{"formula": "SnLa2S5", "sg": "Pbam", "xc": "r2SCAN with spin–orbit coupling", "remark": "The undoped crystal's own electrons and holes change the coefficient by 10 μV/K or more up to 10¹⁸ per cm³ at 300 K, up to 10¹⁹ at 600 K and up to 10²⁰ at 900 K, and the second set's often at heavier doping and lower temperature too. Those values, of which some even have their sign reversed, hang on the gap, and on giving electrons and holes the same relaxation time. r2SCAN usually makes a gap too narrow. HSE06 gives these bands a gap of 0.60 eV", "thermopower S (undoped, a direction, 300 K) [μV/K]": -92, "thermopower S (undoped, a direction, 600 K) [μV/K]": 5, "thermopower S (undoped, a direction, 900 K) [μV/K]": 37, "Seebeck coefficient Sb of the undoped material at 300 K [μV/K]": -327, "Seebeck coefficient Sb of the undoped material at 600 K [μV/K]": -211, "Seebeck coefficient Sb of the undoped material at 900 K [μV/K]": -184}
{"formula": "Sn3LiTe4", "sg": "I4/mmm", "case": "(001) facet", "xc": "r2SCAN", "remark": "on the LiSnTe2 side of (001), N next to Sn, H to Te", "r2SCAN activation energy for dissociation of adsorbed NH3 [eV]": 2.13, "r2SCAN activation energy for NH3 dissociation from the gas phase [eV]": 1.52, "final-state energy for NH3 dissociation onto adjacent sites (r2SCAN) [eV]": 1.43, "energy of the NH3 dissociation transition state with the r2SCAN functional [eV]": 1.518}
{"formula": "Re2BiO6", "sg": "C2/c", "xc": "r2SCAN", "lightness (L*)": 53, "CIE a*": 11, "b* coordinate in CIELAB colour space": 0.00, "chroma (C*ab)": 11}
{"formula": "ordered In0.2Ga0.6Al0.2Sb", "sg": "R3m", "xc": "PBEsol", "wavenumber of the lowest-lying optical phonon at the Brillouin zone centre (negative if imaginary) [cm⁻¹]": 28.77}
{"formula": "PaCa2Li3S6", "sg": "C2/m", "xc": "r2SCAN", "mh* (18° from c*) [m_e]": 1.7, "hole eff. mass (b direction) [m_e]": 1.9, "valence-band hole effective mass at an angle of 18° to a [m_e]": 2.1}
{"formula": "amorphous Hf0.7Lu0.3O1.85 on Si", "xc": "r2SCAN with hybrid band edges", "remark": "a learned potential made the glass; this method failed its lab check", "conduction band offset (CBO, Hf0.7Lu0.3O1.85 relative to Si) [eV]": 1.491, "valence band offset (VBO, barrier for holes) [eV]": 3.492}
{"formula": "NiPtHfSi2", "sg": "I-4m2", "xc": "HSE12", "computed band-gap energy [eV]": 0.00}
{"formula": "ordered InTe0.5Se0.5", "sg": "P-6m2", "xc": "HSE06 with spin–orbit coupling", "intrinsic carrier concentration at 300 K [per cm³]": 2.9e+13, "intrinsic carrier concentration at 600 K [per cm³]": 2.8e+16, "intrinsic carrier concentration at 900 K [per cm³]": 3.9e+17}
{"formula": "HfAl2F8", "sg": "C2/m", "case": "+2% biaxial strain in the (010) plane", "xc": "GW (G₀W₀@HSE06)", "computed band-gap energy [eV]": 6.67}
{"formula": "TaSr2O4", "sg": "I4/mmm", "xc": "r2SCAN+rVV10, harmonic", "r2SCAN frequency of the lowest optical mode at Γ (negative values denote imaginary frequencies) [cm⁻¹]": 98, "frequency of the top phonon branch at Γ at the r2SCAN level, ignoring LO-TO splitting [cm⁻¹]": 660, "softest cell-doubling zone-boundary phonon in r2SCAN (imaginary frequencies given as negative) [cm⁻¹]": 40, "r2SCAN most negative phonon frequency (0 if no imaginary modes) [cm⁻¹]": 0, "phonon cutoff frequency from r2SCAN [cm⁻¹]": 750, "average phonon frequency (r2SCAN) [cm⁻¹]": 275}
{"formula": "AgGaTe2", "sg": "R3m", "case": "(11-20) surface, 6.7 Å film", "experiment": "bulk AgGaTe2 (chalcopyrite, I-42d): band gap 1.32 eV (298 K, direct)", "xc": "HSE06", "computed band-gap energy [eV]": 1.08}
{"formula": "GdCeO2S", "sg": "P3m1", "xc": "r2SCAN", "effective mass of electrons in the (001) plane [m_e]": 4.2, "electron effective mass along c [m_e]": 4.2}
{"formula": "SnCdAg2S4", "sg": "Pmn21", "xc": "r2SCAN", "hole polaron binding energy (Fröhlich model) [meV]": 26, "Fröhlich polaron binding energy Ep (electron) [meV]": 11}
{"formula": "Y in place of Ni at the interface of NiSi2(111) on Si(111), type B", "case": "1.95×10¹⁴ per cm²", "xc": "r2SCAN", "remark": "another sort of site lies lower; a lone dopant may differ; an idealized interface; this method failed its lab check", "energy of an interstitial in bulk Si relative to the main interface site [eV]": 2.39, "energy change on moving from the main interface site to an interstitial site in the interface [eV]": -0.59, "site energy when replacing nickel in the second atomic layer of NiSi2, with the main interface site taken as zero [eV]": 0.00, "relative energy (Si site in bulk-like NiSi2 vs. main interface site) [eV]": 0.58, "relative energy (Ni site in bulk-like NiSi2 vs. main interface site) [eV]": 2.99}
{"formula": "Sn3TiO8", "sg": "Immm", "xc": "r2SCAN", "r2SCAN-calculated ε_inf": 4.66}
{"formula": "Ag2Sc5", "sg": "Ibam", "xc": "r2SCAN", "number of 3d electrons per scandium atom in filled states": 1.9, "occupied Sc 3d band centre relative to EF [eV]": -1.16, "number of 4d electrons per silver atom in filled states": 9.7, "occupied Ag 4d band centre relative to EF [eV]": -5.49}